Computed values

* Ca₂MnNpO₆ (No. 148): r2SCAN+U E_hull 53 meV/atom, theoretical density 5.86 g/cc, formation enthalpy with spin-orbit coupling -3.117 eV per atom
* Ti₂ZnGe (No. 139): PBEsol lowest ω_opt(Γ) (< 0 if imaginary) 171.0 cm^-1, phonon-limited in-plane resistivity ρab at 300 K 17.79 μΩ-cm, phonon-limited resistivity along the c axis at 300 K 41.27 μΩ-cm, λep 0.368, electron MFP at 300 K 5.698 nm
* MnAsTe4 (P2/m): r2SCAN+rVV10 E_exf per unit area 21.5 meV/Å^2, E_exfoliation 94 meV/atom, exfoliation energy from a more stable stacking 23.5 meV/Å^2, monolayer DOS at EF 0.43 per eV per atom, work function W of the 2D sheet 5.07 eV
* Ba₆P₂NS (No. 14): r2SCAN+rVV10 total magnetic moment per atom 0.1 Bohr magnetons per atom